Compound, Symmetry, Case, Theory, Remark, Result
Cs3ScSb2, Ibam, -, r²SCAN+rVV10, -, shear modulus 6.4 GPa; Young's modulus 16.7 GPa; Poisson ratio 0.30; density 4.09 g/cm³; hydrostatic bulk modulus 13.6 GPa; universal anisotropy index 0.88
monoclinic Rb3KCe2Se6, "C2/m, #12", -, r²SCAN+rVV10, -, field gradient Vzz (K) 1.87 ×10²¹ V/m²; field gradient's asymmetry (K) 0.72; quadrupole coupling size (K) 2.73 MHz; highest NQR line (K) 1.48 MHz; field gradient Vzz (Ce) 8.01 ×10²¹ V/m²; field gradient's asymmetry (Ce) 0.75
tetragonal BaPt2S3, "P41212, #92", -, r2SCAN, -, nearest neighbours (Pt–S) 2.30 Å; nearest neighbours (Ba–S) 3.19 Å
orthorhombic YZrIr, "Pnma, #62", -, r2SCAN, -, mean interband ε2 from 800 to 2500 nm 30
rhombohedral Cd8S6SeTe, "R3m, #160", -, PBEsol, -, lowest optical phonon at the zone centre (negative if imaginary) 16.90 cm⁻¹
alpha-quartz silica, -, defect pair of Zr substituting for Si and a H interstitial (Zr_Si–H_i), HSE06, -, metastable transition level above valence band (+1/0) 5.60 eV; metastable transition level below conduction band (+1/0) 2.18 eV; metastable transition level above valence band (0/-1) 4.22 eV; metastable transition level below conduction band (0/-1) 3.56 eV
In2(N2H6)F8·2H2O, P-1, -, r²SCAN+rVV10, -, energy above hull 38 meV/atom; cohesive energy 3.74 eV/atom; density 3.40 g/cm³
Nb2Co2Ni, Immm, -, r2SCAN, -, volume 14 Å³/atom
rhombohedral PaFeH6, "R-3m, #166", -, r2SCAN, -, nearest neighbours (Fe–H) 1.55 Å; nearest neighbours (Pa–H) 2.38 Å
BaIn2F8, C2/m, holes, HSE06+SOC, "The holes are so heavy that they may hop rather than move in bands, which the calculation assumes", highest power factor over relaxation time (300 K) 9.3 ×10¹⁰ W/(m K² s); highest power factor over relaxation time (600 K) 6.9 ×10¹⁰ W/(m K² s); highest power factor over relaxation time (900 K) 5.8 ×10¹⁰ W/(m K² s)
monoclinic BaCd2Pb3S6, "C2/m, #12", -, MACE-MPA-0+D3(BJ) (machine-learned potential), -, volume 25 Å³/atom
Mg4RhPt3, P4/mmm, -, r2SCAN, -, interband ε2 (3 eV) 8.0; interband ε2 (5 eV) 5.0
rhombohedral Fe3InSnS2, "R-3m, #166", -, r2SCAN, -, field gradient Vzz (Fe) 7.10 ×10²¹ V/m²; field gradient's asymmetry (Fe) 0.42; field gradient Vzz (In) -26.6 ×10²¹ V/m²; field gradient's asymmetry (In) 0.00; quadrupole coupling size (In) 497 MHz; highest NQR line (In) 82.8 MHz
cubic BaNi4InO7, "F-43m, #216", -, PBEsol, -, formation energy -1.2 eV/atom
AgMnSe2, P-3m1, -, r²SCAN+SOC, -, "orbital moments (spins along [0.02 0.01 1], Ag) 0.006 μB; orbital moments (spins along b, Ag) 0.006 μB"
orthorhombic Y2CuSn6, "Cmmm, #65", -, r2SCAN, -, colour CIELAB (L*) 83; colour CIELAB (a*) 1; colour CIELAB (b*) 1; colour CIELAB (C*) 2
ZnAl2GeN4, I-42m, at 300 K, r2SCAN, -, median free path (heat carriers) 330 nm; median speed (heat carriers) 5.0 km/s; median lifetime (heat carriers) 65 ps
orthorhombic iridium disulfide, "Pnma, #62", -, r²SCAN+rVV10, -, net magnetic moment 0.0 μB/atom
hexagonal K2HfH6, "P-62m, #189", "H vacancy (V_H), site 3g at 0.69 0 0.5", r²SCAN with HSE06 band edges, -, unpaired electrons (charge +1) 0.00; unpaired electrons (charge 0) 1; unpaired electrons (charge -1) 0.00
Sn3SiC, Cm, -, SevenNet-l3i5 (machine-learned potential), -, shear modulus (Hill average) 14.82 GPa; Young's modulus (Hill average) 41.11 GPa; Poisson's ratio (Hill average) 0.387; longitudinal speed of sound in a polycrystal 3.801 km/s; transverse speed of sound in a polycrystal 1.631 km/s; elastic Debye temperature 191.2 K
ThTc2, P63/mmc, -, PBEsol+SOC, -, phonon energy below which half of the resistivity at 77 K lies 9.9 meV
orthorhombic WNi6Pt5, "Immm, #71", -, r2SCAN, -, plasma frequency 3.64 eV; rms Fermi velocity 2.78 ×10⁵ m/s; resistivity times mean free path 12.1 ×10⁻¹⁶ Ω m²; lowest plasma frequency 3.40 eV; highest plasma frequency 3.83 eV; resistivity times mean free path along best axis 10.7 ×10⁻¹⁶ Ω m²
trigonal La3BiSe2, "P-3m1, #164", at 0.5 GPa, PBEsol, -, density of states within about 0.2 eV of the Fermi level 0.479 states/eV per atom
tetragonal Na5Pr4Si4O16F, "I-4, #82", "O vacancy (V_O), site 8g at 0.2 0.77 0.05", HSE06, further charges may be stable; 4f levels left out, transition level above valence band (+2/0) 3.72 eV; transition level below conduction band (+2/0) 2.52 eV